Computed values

DFT (LDA) gives Se substituting for S (site 2 of 2) in Sc4CS3 (space group I4/mmm) (1 in 12) an electronic density of states near the Fermi level (within about 0.4 eV) of 0.362 states/eV per atom.